Within PBEsol, hexagonal-diamond Ge (P63/mmc) is found to have a cell volume of 91.15 Å³, a number of atoms in the cell of 4 and a volume per atom of 22.79 Å³.